DFT results

Compound & Symmetry & Functional & Result & experimental value \\
\hline
Ba6Zn2N & P2_1/c & r²SCAN & hull distance 25 meV/atom; atomisation energy per atom 2.49 eV per atom; DOS at the Fermi level 0.40 per eV per atom; bare electronic specific heat coefficient γ 8.55 mJ/(mol K²); ρ 4.42 g/cm^3 & - \\
Sc8AuGa2 & C2/m & r²SCAN & hull distance 96 meV/atom; atomisation energy per atom 4.15 eV per atom; DOS at the Fermi level 0.71 per eV per atom; bare electronic specific heat coefficient γ 18.5 mJ/(mol K²); ρ 4.78 g/cm^3; formation energy with SOC -0.405 eV per atom & - \\
HfTaNbWC4 & Cm & PBEsol+DMFT & γ 5.864 mJ/(mol K²) & - \\
UCuSn & P6_3/mmc & r²SCAN & hull distance 5 meV/atom; atomisation energy per atom 4.41 eV per atom; DOS at the Fermi level 0.35 per eV per atom; bare electronic specific heat coefficient γ 2.46 mJ/(mol K²); ρ 10.24 g/cm^3; formation energy with SOC -0.191 eV per atom & Sommerfeld coefficient = 53.1 mJ/(mol K²) (CaIn2 type, low-temperature C/T, lowest T or extrapolated to 0 K) \\